Compound; Theory; Remark; Result
non-crystalline SiC0.923 (mass density 2.292 g cm⁻³); r²SCAN+rVV10; a learned potential made the glass; "tensile modulus 175.381 GPa; bond length (mean) 1.935 angstrom; formation energy per atom 0.334 eV/atom; P -8.800 GPa"
non-crystalline Si0.618B0.326C0.056:H (11 at.% H, mass density 2.268 g cm⁻³); r²SCAN+rVV10; a learned potential made the glass; "tensile modulus 130.379 GPa; ⟨CN⟩ 4.412; bond length (mean) 2.102 angstrom; formation energy per atom 0.265 eV/atom; P -0.500 GPa"
amorphous B49C24H17N10 at 2.634 g/cm³; r²SCAN+rVV10; a learned potential made the glass; "tensile modulus 383.803 GPa; ⟨CN⟩ 4.477; bond length (mean) 1.634 angstrom; formation energy per atom 0.096 eV/atom; P 18.764 GPa"